Computed values

Task: estimate the r2SCAN meta-GGA result for Heusler Co2FeGe in Fm-3m, no. 225.
Answer: vib. free energy (50 K) 39 meV/atom, vib. free energy (100 K) 37 meV/atom, vib. free energy (200 K) 25 meV/atom, vib. free energy (298 K) 2 meV/atom, vib. free energy (600 K) -110 meV/atom and vib. free energy (1000 K) -318 meV/atom

Q: What does r2SCAN meta-GGA give for RaAc2PtO5 in P4/mbm, no. 127?
A: The vib. free energy (50 K) is 44 meV/atom, the vib. free energy (100 K) is 40 meV/atom, the vib. free energy (200 K) is 23 meV/atom, the vib. free energy (298 K) is -4 meV/atom, the vib. free energy (600 K) is -126 meV/atom and the vib. free energy (1000 K) is -346 meV/atom.

Task: estimate the r²SCAN+rVV10 result for PBr7 in Pnma, no. 62.
Answer: vib. free energy (50 K) 23 meV/atom, vib. free energy (100 K) 14 meV/atom, vib. free energy (200 K) -17 meV/atom, vib. free energy (298 K) -59 meV/atom, vib. free energy (600 K) -231 meV/atom and vib. free energy (1000 K) -519 meV/atom

Q: What does r²SCAN+U give for MnCrSb2O8 in Cmmm, no. 65?
A: The vib. free energy (50 K) is 76 meV/atom, the vib. free energy (100 K) is 75 meV/atom, the vib. free energy (200 K) is 68 meV/atom, the vib. free energy (298 K) is 56 meV/atom, the vib. free energy (600 K) is -18 meV/atom and the vib. free energy (1000 K) is -171 meV/atom.

Q: What does r2SCAN meta-GGA give for TbRh2Ge2 in I4/mmm, no. 139?
A: The vib. free energy (50 K) is 30 meV/atom, the vib. free energy (100 K) is 26 meV/atom, the vib. free energy (200 K) is 7 meV/atom, the vib. free energy (298 K) is -24 meV/atom, the vib. free energy (600 K) is -160 meV/atom and the vib. free energy (1000 K) is -400 meV/atom.

Task: estimate the r2SCAN meta-GGA result for Ba2Cu2AlF12 in P-1, no. 2.
Answer: vib. free energy (50 K) 51 meV/atom, vib. free energy (100 K) 48 meV/atom, vib. free energy (200 K) 36 meV/atom, vib. free energy (298 K) 14 meV/atom, vib. free energy (600 K) -91 meV/atom and vib. free energy (1000 K) -287 meV/atom

Q: What does r2SCAN meta-GGA give for EuMoO4F in P2_1/c, no. 14?
A: The vib. free energy (50 K) is 64 meV/atom, the vib. free energy (100 K) is 62 meV/atom, the vib. free energy (200 K) is 50 meV/atom, the vib. free energy (298 K) is 31 meV/atom, the vib. free energy (600 K) is -66 meV/atom and the vib. free energy (1000 K) is -250 meV/atom.

Q: What does r2SCAN meta-GGA give for TlYbS2 in R-3m, no. 166?
A: The vib. free energy (50 K) is 24 meV/atom, the vib. free energy (100 K) is 17 meV/atom, the vib. free energy (200 K) is -10 meV/atom, the vib. free energy (298 K) is -48 meV/atom, the vib. free energy (600 K) is -208 meV/atom and the vib. free energy (1000 K) is -479 meV/atom.

Task: estimate the r2SCAN meta-GGA result for Hf2FeNiBi2 in I-42d, no. 122.
Answer: vib. free energy (50 K) 27 meV/atom, vib. free energy (100 K) 23 meV/atom, vib. free energy (200 K) 2 meV/atom, vib. free energy (298 K) -30 meV/atom, vib. free energy (600 K) -172 meV/atom and vib. free energy (1000 K) -420 meV/atom

Q: What does r2SCAN meta-GGA give for BiScO3 in R-3, no. 148?
A: The vib. free energy (50 K) is 53 meV/atom, the vib. free energy (100 K) is 51 meV/atom, the vib. free energy (200 K) is 39 meV/atom, the vib. free energy (298 K) is 18 meV/atom, the vib. free energy (600 K) is -83 meV/atom and the vib. free energy (1000 K) is -275 meV/atom.

Task: estimate the r²SCAN+rVV10 result for NbSe3 in P2_1/m, no. 11.
Answer: vib. free energy (50 K) 31 meV/atom, vib. free energy (100 K) 28 meV/atom, vib. free energy (200 K) 9 meV/atom, vib. free energy (298 K) -20 meV/atom, vib. free energy (600 K) -152 meV/atom and vib. free energy (1000 K) -387 meV/atom

Q: What does r²SCAN+rVV10 give for MnIn2Se3S in P1, no. 1?
A: The vib. free energy (50 K) is 28 meV/atom, the vib. free energy (100 K) is 22 meV/atom, the vib. free energy (200 K) is -1 meV/atom, the vib. free energy (298 K) is -35 meV/atom, the vib. free energy (600 K) is -183 meV/atom and the vib. free energy (1000 K) is -438 meV/atom.

Q: What does r2SCAN meta-GGA give for Li2SnS3 in C2/c, no. 15?
A: The vib. free energy (50 K) is 38 meV/atom, the vib. free energy (100 K) is 36 meV/atom, the vib. free energy (200 K) is 21 meV/atom, the vib. free energy (298 K) is -3 meV/atom, the vib. free energy (600 K) is -120 meV/atom and the vib. free energy (1000 K) is -335 meV/atom.

Q: What does r2SCAN meta-GGA give for BaCdAs2O7 in P-1, no. 2?
A: The vib. free energy (50 K) is 67 meV/atom, the vib. free energy (100 K) is 64 meV/atom, the vib. free energy (200 K) is 52 meV/atom, the vib. free energy (298 K) is 31 meV/atom, the vib. free energy (600 K) is -66 meV/atom and the vib. free energy (1000 K) is -250 meV/atom.